## B3 BeTe, carriers: holes
full matrix elements in PBEsol, on HSE06's bands results
hole mobility from full matrix elements: 500 cm²/(V s)

## MnPtCuZn (space group F-43m)
r²SCAN results
magnetic moment: 0.00 μB/atom

## Ta$_2$Sr$_4$O$_9$ (space group P$\bar{3}$c1, no. 165), at 300 K
r²SCAN results
frequency below which heat is carried in 100 nm grains (50%): 51 cm-1
frequency below which heat is carried in 100 nm grains (90%): 222 cm-1

## Mo$_2$CSi (space group Pmm2, no. 25)
LAK results
remark: doubtful: it includes the strain energy of another functional's geometry
formation energy: 0.07 eV/atom

## CuLiO$_2$ (space group C2/m, no. 12)
r²SCAN results
strongest infrared line: 600 cm-1
strongest infrared line's intensity: 1191 km/mol
total infrared intensity: 2355 km/mol
highest polar longitudinal frequency: 727 cm-1

## Mn2FeCr3O8 (space group R-3m)
r2SCAN+U and HSE06 results
static dielectric constant: 10.8

## Pnnm NiSb2(010) on Pm-3m SmRh(100)
r2SCAN+rVV10 results
work of separation: 2.96 J/m²
shortest distance across: 2.55 Å
contact potential: 0.544 eV

## PtTiZr (space group P4/nmm, no. 129)
r²SCAN results
lowest optical phonon at the zone centre (negative if imaginary): 76.60 cm⁻¹

## ScYO$_3$ (space group P6$_3$cm, no. 185), electron carriers
r2SCAN+SOC results
highest power factor over relaxation time (300 K): 19 ×10¹⁰ W/(m K² s)
highest power factor over relaxation time (600 K): 38 ×10¹⁰ W/(m K² s)
highest power factor over relaxation time (900 K): 56 ×10¹⁰ W/(m K² s)

## Ag4Zn3Ga (space group P4/mmm)
r²SCAN results
volume: 15.9 Å³/atom

## CoCs$_2$SiO$_4$ (space group Cmc2$_1$, no. 36)
r2SCAN+U results
energy above hull: 0.0 meV/atom
density: 4.66 g/cm³

## BaYCoMnO5 (space group P4mm)
r2SCAN+U results
mean Bader charge (Ba): 1.56 e
mean Bader charge (Y): 2.24 e
mean Bader charge (Co): 1.34 e
mean Bader charge (Mn): 1.66 e
mean Bader charge (O): -1.36 e

## Ni$_2$Ge (space group P2$_1$/m, no. 11)
r²SCAN results
unscreened plasma energy of free electrons: 3.63 eV
least unscreened plasma energy over polarisations: 2.82 eV
lowest plasmon: 18.85 eV
plasmonic quality −ε1/ε2 at 633 nm: 0.32
sunlight absorbed by an opaque piece: 39 %
daylight through a 10 nm film: 26 %

## CaSrSe$_4$ (space group P4/nbm, no. 125)
HSE12s results
calculated smallest direct gap: 2.225 eV
median energy of the optical transitions: 5.936 eV

## Pb (space group Fm$\bar{3}$m, no. 225)
AM05 results
isotropic shear modulus: 12.7 GPa
isotropic Young's modulus: 34.9 GPa
isotropic Poisson's ratio: 0.372
elastic constant C11: 54.0 GPa
elastic constant C12: 41.1 GPa
elastic constant C13: 41.1 GPa
expt.: shear modulus = 5.4 GPa (polycrystal, rolled), Young's modulus = 16 GPa (thin rod), Poisson's ratio = 0.446 (298 K), C11 = 49.7 GPa (fcc, 298 K), C12 = 39 GPa (fcc)

## Cd$_{0.864}$Ge$_{0.136}$Se (space group P6$_3$mc, no. 186), random substitutional alloy
HSE06 results
calculated band gap: 1.24 eV